Simulation summary

| Compound | Space group | Case | Theory | Remark | Result |
|---|---|---|---|---|---|
| tetragonal Nb$_{2}$Ru$_{5}$SnB$_{2}$ (niobium ruthenium tin boride) | P4/mbm | - | DFT (r2SCAN) | - | energy above hull 0.0 meV/atom; cohesive energy 6.47 eV/atom; states at Fermi level 0.32 per eV per atom; unenhanced Sommerfeld coefficient 7.5 mJ/(mol K²); density 10.32 g/cm³; formation energy with spin-orbit coupling -0.467 eV/atom |
| trigonal intermetallic Ho$_{7}$Co$_{6}$Sn$_{23}$ | P$\bar{3}$m1 | - | DFT (r2SCAN) | 4f levels left out | energy above hull 8 meV/atom; states at Fermi level 0.26 per eV per atom; unenhanced Sommerfeld coefficient 22.3 mJ/(mol K²); density 8.90 g/cm³; formation energy with spin-orbit coupling -0.352 eV/atom |
| tetragonal CaFeNiAs$_{2}$ (calcium iron nickel arsenide) | I$\bar{4}$m2 | - | DFT (r2SCAN) | - | energy above hull 12 meV/atom; cohesive energy 4.07 eV/atom; states at Fermi level 0.39 per eV per atom; unenhanced Sommerfeld coefficient 4.55 mJ/(mol K²); density 5.82 g/cm³ |
| monoclinic AuSn$_{2}$GeTe$_{4}$ | P2/m | - | r2SCAN+rVV10 | - | energy above hull 52 meV/atom; cohesive energy 3.23 eV/atom; states at Fermi level 0.27 per eV per atom; unenhanced Sommerfeld coefficient 5.04 mJ/(mol K²); density 7.66 g/cm³; formation energy with spin-orbit coupling -0.112 eV/atom |
| tetragonal intermetallic Cu$_{2}$Au$_{6}$Al | P4$_{2}$/mnm | - | DFT (r2SCAN) | - | energy above hull 0.0 meV/atom; cohesive energy 3.70 eV/atom; states at Fermi level 0.29 per eV per atom; unenhanced Sommerfeld coefficient 6.12 mJ/(mol K²); density 15.57 g/cm³; formation energy with spin-orbit coupling -0.160 eV/atom |
| tetragonal intermetallic RhCo$_{4}$ | I4/m | - | PBEsol+DMFT | - | electronic heat capacity coefficient γ 53.25 mJ/(mol K²) |
| CaY2CBi | P4/mmm | - | DFT (r2SCAN) | - | energy above hull 69 meV/atom; cohesive energy 4.71 eV/atom; states at Fermi level 0.42 per eV per atom; unenhanced Sommerfeld coefficient 4.95 mJ/(mol K²); density 6.04 g/cm³; formation energy with spin-orbit coupling -0.648 eV/atom |
| half-Heusler HfCoBi | - | - | DFT-PBEsol | - | lowest optical phonon at the zone centre (negative if imaginary) 151.1 cm⁻¹; mean electronic relative permittivity 19.76; mean linear thermal expansion coefficient at 300 K 8.289 10⁻⁶/K; mean Grüneisen parameter at 300 K 1.666; heat capacity at constant pressure at 300 K 72.00 J/(mol K); entropy at 298.15 K 106.20 J/(mol K) |
| MgSn5 | C2/m | - | DFT (r2SCAN) | - | energy above hull 218 meV/atom; cohesive energy 2.85 eV/atom; states at Fermi level 0.51 per eV per atom; unenhanced Sommerfeld coefficient 7.20 mJ/(mol K²); density 6.57 g/cm³; formation energy with spin-orbit coupling 0.158 eV/atom |
| BaTa2O6 | C2/m | - | DFT (r2SCAN) | - | vibrational entropy (50 K) 22.5 J/(mol K); vibrational entropy (100 K) 63.9 J/(mol K); vibrational entropy (200 K) 142.2 J/(mol K); vibrational entropy (298 K) 205.2 J/(mol K); vibrational entropy (600 K) 339.3 J/(mol K); vibrational entropy (1000 K) 448.2 J/(mol K) |
| tetragonal intermetallic TiPd$_{2}$Pt | P4/mmm | - | DFT (r2SCAN) | - | energy above hull 12 meV/atom; cohesive energy 5.40 eV/atom; states at Fermi level 0.22 per eV per atom; unenhanced Sommerfeld coefficient 2.08 mJ/(mol K²); density 12.75 g/cm³; formation energy with spin-orbit coupling -0.754 eV/atom |
| orthorhombic Ni$_{3}$S (nickel sulfide) | Cmcm | +3% biaxial strain in the (001) plane | PBEsol+DMFT | - | electronic heat capacity coefficient γ 15.372 mJ/(mol K²) |